Simulation summary

formula & space group & system & functional & remark & result \\
\hline
La$_2$CoSn$_4$ & Amm2 & - & r2SCAN & - & volume 26.6 Å³/atom \\
Pd$_5$B$_2$ & C2/c & V$_\text{B}^{0}$ defect, B-rich & r2SCAN & - & unrelaxed formation energy 0.98 eV; change of net moment 0.0 μB \\
Zn3WN4 & Pmn21 & N vacancy, site 2a at 0 0.14 0.62 & DD-RSH-CAM & further charges may be stable & transition level above valence band (+2/+1) 0.72 eV; transition level below conduction band (+2/+1) 3.49 eV; transition level above valence band (+1/0) 2.74 eV; transition level below conduction band (+1/0) 1.47 eV; transition level above valence band (0/-1) 3.16 eV; transition level below conduction band (0/-1) 1.05 eV \\
Co$_2$Si(P$_2$O$_7$)$_2$ & C2/c & - & r²SCAN+U & - & net magnetic moment 0.00 μB/atom \\
Co$_5$Ni$_2$Rh$_2$ & P$\bar{1}$ & - & r2SCAN & - & electrons per atom (filled shells, Co 3d) 7.7; band centre from the Fermi level (filled shells, Co 3d) -2.97 eV; electrons per atom (filled shells, Ni 3d) 8.8; band centre from the Fermi level (filled shells, Ni 3d) -2.31 eV; electrons per atom (filled shells, Rh 4d) 8.4; band centre from the Fermi level (filled shells, Rh 4d) -3.17 eV \\
ferrite (iron) & - & at 600 K & r2SCAN & - & cubic forces at classical thermal displacements percent of harmonic 17; four phonon percent of heat carrying phonons scattering 29; tunnelling percent of conductivity 0.00 \\
Fe$_2$NiIr & I4/mmm & - & r2SCAN & - & unscreened plasma energy of free electrons 4.26 eV; least unscreened plasma energy over polarisations 3.41 eV; lowest plasmon 23.95 eV; sunlight absorbed by an opaque piece 35 %; daylight through a 10 nm film 9 %; width of hyperbolic range 0.00 eV \\
BaRu$_2$Ga$_3$ & Cmcm & - & r2SCAN & - & field gradient Vzz (Ba) -15.8 ×10²¹ V/m²; field gradient's asymmetry (Ba) 0.66; quadrupole coupling size (Ba) 90.3 MHz; highest NQR line (Ba) 48.3 MHz; field gradient Vzz (Ru) -9.48 ×10²¹ V/m²; field gradient's asymmetry (Ru) 0.39 \\
Mg$_3$Ru & Pmmn & - & r2SCAN & - & plasma frequency 2.85 eV; rms Fermi velocity 3.88 ×10⁵ m/s; resistivity times mean free path 25.7 ×10⁻¹⁶ Ω m²; lowest plasma frequency 2.56 eV; highest plasma frequency 3.06 eV; resistivity times mean free path along best axis 22.6 ×10⁻¹⁶ Ω m² \\
Ga$_2$SbP & P$\bar{4}$m2 & at 600 K & r²SCAN+rVV10 & - & lattice thermal conductivity (a) 13 W/(m K); lattice thermal conductivity (b) 13 W/(m K); lattice thermal conductivity (c) 10 W/(m K) \\
Mg$_6$Pd$_2$In & Immm & - & r2SCAN & - & nearest neighbours (Mg–Pd) 2.59 Å; nearest neighbours (Pd–In) 2.78 Å; nearest neighbours (Mg–In) 2.99 Å \\
Ra2YWO6 & R-3m & - & r²SCAN+U & - & hole mass (in the ab plane) 4.2 m_e; hole mass (along c) 3.0 m_e \\
R-3m Bi4Se3(0001) on P21/c LaTaO4(001) & - & - & r²SCAN+rVV10 & - & shortest distance across 2.97 Å; interface dipole 0.41 eV \\
Ti2PdSi2 & C2/m & - & r2SCAN & - & interband ε2 (3 eV) 13; interband ε2 (5 eV) 10 \\
Sc3Co2Si2 & Pbcm & - & r2SCAN & - & calculated band gap 0.00 eV \\
hexagonal gallium nitride & - & C$_\text{Ga}$-In$_\text{Ga}$ pair & HSE06 & shallow levels aren't counted & highest stable charge 2 e; lowest stable charge 0 e \\
Ti$_3$AlN(100) (Pm$\bar{3}$m) on a SrSnO$_3$(010) (Pnma) substrate & - & - & r²SCAN+rVV10 & this method failed a lab check: work of separation & work of separation 2.95 J/m² \\
LaMg$_2$Ag & Cmcm & - & r2SCAN & - & mean Bader basin volume (La) 28.4 Å³; mean Bader basin volume (Mg) 14.6 Å³; mean Bader basin volume (Ag) 43.8 Å³ \\
TaMn$_4$Ga & F$\bar{4}$3m & - & r2SCAN & - & shear modulus 81.3 GPa; Young's modulus 203 GPa; Poisson ratio 0.25; density 9.79 g/cm³; hydrostatic bulk modulus 133 GPa; universal anisotropy index 0.08 \\
FeCoAl$_2$ & Pmma & Ge$_\text{Al}$ defect (next to 2 Co and 6 Fe), 1 in 16 & r2SCAN & doubtful: the cells may be in different spin or electronic states, so their differences needn't come from the stated change & lattice constant a 4.025 Å; lattice constant b 2.826 Å; lattice constant c 8.064 Å; mean distance from the doped site to its 8 nearest neighbours 2.422 Å; change in volume per atom 0.321 % \\
Ca$_3$Ni$_2$PdPt$_6$ & R$\bar{3}$m & - & r2SCAN & - & shear modulus 63.4 GPa; Young's modulus 166 GPa; Poisson ratio 0.31; density 11.9 g/cm³; hydrostatic bulk modulus 146 GPa; universal anisotropy index 0.41 \\
NaLiAu2Pb2Te4 & P2 & -3% uniaxial strain along [100], other dimensions held & PBEsol & - & lowest optical phonon at the zone centre (negative if imaginary) 25.23 cm⁻¹ \\
Hf$_4$RhZn & P4/mmm & +3% biaxial strain in the (001) plane, other dimensions held & HSE06 & - & calculated band gap 0.00 eV \\
RhHf3S6 & R-3 & - & r2SCAN & - & log moment slope with log volume 3.85; hydrostatic bulk modulus 70.7 GPa \\